First-principles data

DFT-PBEsol predicts that BaFeO6I (P312) (remark: not the ground state) has a M_tot per f.u. of 5.00 μ_B.
DFT-r2SCAN gives Ti2MoZn (Fm-3m) a net magnetic moment of 0.00 μB per formula unit.
DFT-r2SCAN gives Sc₉Ga₃O₂ (No. 164) (remark: the magnetic order is undecided) a M_tot per f.u. of 3.51 μ_B.
DFT-r2SCAN gives NdPt₂Zn₉ (No. 141) (remark: 4f moments left out) a net moment per formula unit of 0.00 μB.
DFT-r2SCAN gives CaNF (No. 5) a magnetic moment per formula unit of 0.00 μB.
DFT-r2SCAN gives Ba2Ni2Si (R-3m) a total spin moment of 0.00 μB/formula unit.
r²SCAN+rVV10 predicts that NaCa₂PaSe₄ (No. 10) has a M_tot per f.u. of 0.00 μ_B.
DFT-PBEsol gives Ni₃P (No. 82) a net moment of 0.00 μB/formula unit.
DFT-r2SCAN predicts that Y₂Hf₂N₃F₂ (No. 166) has a total spin moment of 0.00 μB/formula unit.
DFT-r2SCAN predicts that MnAu₄Zn₃ (No. 123) has a total magnetic moment of 4.31 μB per formula unit.
DFT-HSE06 gives ilmenite-type CaSnO₃ a magnetic moment of 0.00 μB per formula unit.
DFT-r2SCAN gives full-Heusler Co₂TaSi a net magnetic moment of 2.94 μB per formula unit.
r²SCAN+rVV10 predicts that AgPS₃ (No. 12) has a magnetic moment of 0.00 μB per formula unit.
DFT-r2SCAN predicts that Ti₂Ag₃C (No. 164) has a total spin moment of 0.00 μB/formula unit.
DFT-r2SCAN gives BaCo₂Si (No. 59) (remark: another spin order may be lower) a net moment per formula unit of 3.08 μB.
r²SCAN+rVV10 gives PbLa₆HfO₁₂ (No. 148) a magnetic moment of 0.00 μB per formula unit.
DFT-r2SCAN gives La₂Ge₂VN₅ (No. 15) a net moment of 0.00 μB/formula unit.
DFT-PBE predicts that TiTaO₄ (No. 14) (remark: other calculations of this phase find no net moment) has a total spin moment per formula unit of 0.95 μB.
PBE+U gives Rb₄HgNi₃F₁₂ (No. 166) (remark: another spin order may be lower) a net magnetic moment of 6.0 μB per formula unit.
DFT-r2SCAN predicts that Sr2La2MgSn3O12 (P1) has a net moment of 0.00 μB/formula unit.
WC predicts that NiFe (No. 221) has a total spin moment of 3.5 μB/formula unit.
DFT-r2SCAN gives LiAsF6 (R-3) a net moment of 0.00 μB/formula unit.
DFT-PBEsol predicts that FePtNi₄ (No. 156) (remark: another spin order may be lower) has a magnetic moment of 5.29 μB/formula unit.
r²SCAN0 predicts that CrF₂ (No. 14) (remark: in its own antiferromagnetic order) has a total magnetic moment of 0.00 μB/formula unit.